DFT results

Within r2SCAN, PaSc2Fe2 [Immm] is found to have a real permittivity ε′ at 633 nm of 3.5 and an imaginary part of the dielectric constant at a wavelength of 633 nm of 34. Within r2SCAN, monoclinic Fe$_2$Ni$_3$Pt$_2$ [C2/m, #12] is found to have a μ_Fe of 3.19 Bohr magnetons and a μ_Pt of 0.39 Bohr magnetons. Hf2N2Te [P-3m1] was studied in HSE06, where its calculated fundamental gap including spin–orbit effects equals 0.00 eV. tetragonal In$_5$P$_2$AsSb$_2$ [I-4m2, #119] was studied in SCAN0, where its calculated band gap equals 0.98 eV. cubic TaCo [Pm-3m, #221] was studied in r2SCAN, where its net spin moment equals 0.93 Bohr magnetons per atom. Within r2SCAN, orthorhombic Ti$_3$Ta [Cmcm, #63] is found to have a real permittivity ε′ at 633 nm of 2.4 and an imaginary part of the dielectric constant at a wavelength of 633 nm of 27. Within HSE06, monoclinic K$_3$BAs$_2$ [C2/c, #15] is found to have a calculated band gap of 2.08 eV. Within MACE-MPA-0 (machine-learned potential), LuSiNO2 [Imma] is found to have a softest optical mode frequency at q = 0 (negative if unstable) of -94.33 cm⁻¹. Within r²SCAN+rVV10, monoclinic K$_2$Pr$_4$O$_2$Cl$_9$ [P2$_1$/m, #11] is found to have an EFG V$_{zz}$ (K) of 2.31 ×10²¹ V/m², an asymmetry parameter of the electric field gradient at K of 0.50, a modulus of the potassium nuclear quadrupole coupling e²Qq/h of 3.37 MHz, a highest K NQR frequency of 1.76 MHz, an EFG V$_{zz}$ (O) of 1.16 ×10²¹ V/m² and an asymmetry parameter of the electric field gradient at O of 0.54. Mg2NbN3 [C2/c] was studied in r2SCAN, where its density equals 4.15 g cm⁻³, its energy above the lowest-energy combination of other phases equals -164 meV atom⁻¹ and its cohesive energy (E$_{coh}$) equals 5.28 eV/atom. Within r2SCAN, rhombohedral LaV$_2$Fe$_9$ [R-3m, #166] is found to have a net spin moment of 1.34 Bohr magnetons per atom. trigonal Sn$_2$SiGe$_3$ [P3m1, #156] was studied in HSE06, where its volume per atom equals 26.3 A^3/atom.